DFT results

Sc$_2$GaAlN$_4$ (space group Cm) was studied in PET-OMat-S (machine-learned potential), where its volume of the unit cell equals 166.7 Å³, its number of formula units Z equals 2 and its volume per atom equals 10.42 Å³.
TaCo2Al (space group P4/mmm) was studied in MACE-MPA-0 (machine-learned potential) (remark: doubtful: it relaxed to a cell whose proportions differ from the given one's by over 8%), where its conventional cell volume (4 atoms) equals 51.97 Å³.